DFT results

At the r2SCAN+U level, LaCoSeO$_{6}$ (P312, No. 149) (remark: signs depend on the cell's orientation) shows a piezoelectric charge constant (d$_{14}$) of -4.9 pC/N and a piezoelectric charge constant (d$_{22}$) of -2.6 pC/N.

At the r2SCAN+U level, BaNiF5 (P212121) shows a m$_{e}$* (DOS) of 12 mₑ, a conduction band effective density of states N$_{c}$ at 300 K of 1e+21 cm⁻³, a CB1–CB2 separation within the CBM spin channel of 0.00 eV, an energy separation to the opposite-spin conduction band minimum of 1.52 eV, a hole effective mass of 4.9 mₑ and a density of states effective mass of holes of 3.0 mₑ.

According to r²SCAN, herderite (CaBe(PO$_{4}$)F) has a calcium electric field gradient (V$_{zz}$) of -1.59 ×10²¹ V/m², a Ca-site field-gradient asymmetry parameter of 0.97, a magnitude of C$_{Q}$(Ca) of 1.57 MHz, a highest NQR transition frequency for Ca of 0.302 MHz, a beryllium electric field gradient (V$_{zz}$) of 0.159 ×10²¹ V/m² and a Be-site field-gradient asymmetry parameter of 0.95.

At the r2SCAN+rVV10 level, the (0001) facet of Bi$_{2}$GeS$_{4}$ (R$\bar{3}$m, No. 166) (S termination above Bi, from the bulk band edges) shows an E$_{vac}$ − E$_{CBM}$ of 5.13 eV.

At the r2SCAN + SOC level, electrons in the conduction band of Cu$_{3}$VTe$_{3}$S (R3m, No. 160) (remark: The undoped crystal's own electrons and holes change the coefficient by 10 μV/K or more up to 10¹⁹ per cm³ at 600 K and up to 10²⁰ at 900 K, and the second set's often at heavier doping and lower temperature too. Those values, of which some even have their sign reversed, hang on the gap, and on giving electrons and holes the same relaxation time. r2SCAN usually makes a gap too narrow. HSE06 gives these bands a gap of 0.99 eV) shows a thermopower at 900 K for a doping level of 1e+18 cm⁻³ of 241 μV K⁻¹, a thermopower at 900 K for a doping level of 1e+19 cm⁻³ of 118 μV K⁻¹, a thermopower at 900 K for a doping level of 1e+20 cm⁻³ of -392 μV K⁻¹ and a thermopower at 900 K for a doping level of 1e+21 cm⁻³ of -254 μV K⁻¹.

According to r²SCAN, Mg4IrPd3 (P4/mmm) has a minimum magnesium–iridium bond distance d$_{min}$ of 2.67 Å and a minimum magnesium–palladium bond distance d$_{min}$ of 2.71 Å.

According to AM05, Ag$_{4}$Cu$_{5}$Al$_{3}$ (P3m1, No. 156) (remark: doubtful: it includes the strain energy of another functional's geometry) has a formation energy of -0.06 eV atom⁻¹.

According to r2SCAN+rVV10, Sr$_{2}$AgAuAs$_{2}$ (P$\bar{6}$m2, No. 187) has an occupation n_4p per As atom of 4.5 and an occupied As 4p band center relative to the Fermi level of -3.08 eV.

According to r2SCAN+rVV10, the (001) facet of BaSb$_{2}$ (P2$_{1}$/m, No. 11) (Sb termination above Sb and, on the other side, Ba termination above Sb) has a γ$_{avg}$ of 0.87 J m-2 and an azimuthally averaged mean surface stress (tensile > 0) of 0.3 N/m.

According to r2SCAN + SOC, BiS2 (P21) (remark: The undoped crystal's own electrons and holes change the coefficient by 10 μV/K or more up to 10¹⁸ per cm³ at 600 K and up to 10¹⁹ at 900 K, and the second set's often at heavier doping and lower temperature too. Those values, of which some even have their sign reversed, hang on the gap, and on giving electrons and holes the same relaxation time. r2SCAN usually makes a gap too narrow. HSE06 gives these bands a gap of 0.96 eV) has an intrinsic conductivity normalised by the scattering time τ along the axis of highest σ at 600 K of 0.010 ×10¹⁸ per Ω m s, an intrinsic conductivity normalised by the scattering time τ along the axis of highest σ at 900 K of 0.19 ×10¹⁸ per Ω m s, a σ/τ (no doping, second principal direction, T = 600 K) of 0.0096 ×10¹⁸ per Ω m s, a σ/τ (no doping, second principal direction, T = 900 K) of 0.17 ×10¹⁸ per Ω m s, an undoped σ/τ along the least conducting axis at 600 K of 0.0049 ×10¹⁸ per Ω m s and an undoped σ/τ along the least conducting axis at 900 K of 0.079 ×10¹⁸ per Ω m s.

According to r²SCAN, Sc$_{2}$MgS (R$\bar{3}$m, No. 166) has a Sc-3d N(E$_{F}$) per eV per Sc atom of 1.02 and a S-3p N(E$_{F}$) per eV per S atom of 0.094.

According to r2SCAN + SOC, mobile holes (h⁺) in chalcopyrite CdSiP$_{2}$ has a thermopower at 900 K for a doping level of 1e+18 cm⁻³ of 734 μV K⁻¹, a thermopower at 900 K for a doping level of 1e+19 cm⁻³ of 537 μV K⁻¹, a thermopower at 900 K for a doping level of 1e+20 cm⁻³ of 344 μV K⁻¹ and a thermopower at 900 K for a doping level of 1e+21 cm⁻³ of 168 μV K⁻¹.

At the r2SCAN+U+rVV10 level, RbCuCo$_{2}$Br$_{8}$ (P$\bar{3}$, No. 147) shows a formation energy of -0.72 eV atom⁻¹.

According to r²SCAN, Ta$_{2}$Mn (I4/mmm, No. 139) has a D(E$_{F}$) with spin-orbit interaction of 0.34 per eV per atom and a spin-orbit-corrected cohesive energy E$_{coh}$ of 6.17 eV atom⁻¹.

At the r2SCAN+rVV10 level, Fd-3m CoAl2O4(100) on I-42d MgGeAs2(001) shows a work of separation per unit area of 2.34 J m-2, a minimum interfacial distance of 1.85 Å and a dipole-induced potential shift at the interface of -0.171 eV.

According to r²SCAN, the (001) facet of K$_{2}$Y$_{4}$Cu$_{4}$Se$_{9}$ (C2/m, No. 12) (Cu termination above Se, from the bulk band edges) has an E$_{vac}$ − E$_{CBM}$ of 3.87 eV.

At the r²SCAN level, CaYAgSn (F$\bar{4}$3m, No. 216) shows an unscreened intraband plasma energy of 3.60 eV, a lowest volume plasmon energy E$_{p}$ of 11.47 eV, a fraction of incident sunlight absorbed by an opaque specimen of 48 %, a luminous transmittance of a 10 nm thick film of 30 % and a ⟨ε$_{2}$^inter⟩ (800–2500 nm) of 19.

At the r²SCAN level, BaRh$_{3}$Si$_{2}$ (Imma, No. 74) shows a R at λ = 450 nm of 47 %, a R at λ = 550 nm of 49 %, a R at λ = 633 nm of 49 % and a R at λ = 650 nm of 49 %.

According to v2-sregTM, Pd$_{7}$In (I4/mmm, No. 139) (+1% strain applied along the [100] axis) has a calculated band gap of 0.00 eV.

At the r2SCAN+U level, V$_{5}$O$_{12}$ (P2$_{1}$/c, No. 14) shows a formation energy of -2.30 eV atom⁻¹.

According to r²SCAN, ScTiAl$_{2}$ (P4/mmm, No. 123) has a minimum titanium–aluminum bond distance d$_{min}$ of 2.84 Å and a distance between nearest scandium atoms of 2.92 Å.

According to r²SCAN, InTi3S6 (R-3) has a g(E$_{F}$) of 0.38 per eV per atom.

At the r²SCAN level, RhPd$_{14}$In (Amm2, No. 38) shows a minimum palladium–indium bond distance d$_{min}$ of 2.76 Å, a distance between nearest palladium atoms of 2.76 Å and a minimum rhodium–palladium bond distance d$_{min}$ of 2.76 Å.

At the PBE0 level, a defect pair of nitrogen at the oxygen position and yttrium at the lanthanum position in hexagonal La$_{2}$O$_{3}$ (remark: the host may rearrange around N_O–Y_La(+4); the host may rearrange around N_O–Y_La(+3)) shows a transition level ε(4+/3+) measured from the VBM of 2.05 eV.